1. PdAuBi in I4mm: r²SCAN width of hyperbolic range 0.00 eV, mean interband ε2 from 800 to 2500 nm 27
2. Zr3PdC in Cmcm: r²SCAN width of hyperbolic range 0.00 eV, mean interband ε2 from 800 to 2500 nm 39
3. Y₅PtAu₄ in P4/mmm: r²SCAN width of hyperbolic range 0.00 eV, mean interband ε2 from 800 to 2500 nm 25
4. CrNi₆Cu in P4/mmm: r²SCAN width of hyperbolic range 0.00 eV, mean interband ε2 from 800 to 2500 nm 71